First-principles data

r2SCAN meta-GGA predicts that L12 MnZn3 in Pm-3m has a strongest Raman line efficiency of 0 ×10⁻⁹ per cm per sr and a total Raman efficiency of 0 ×10⁻⁹ per cm per sr.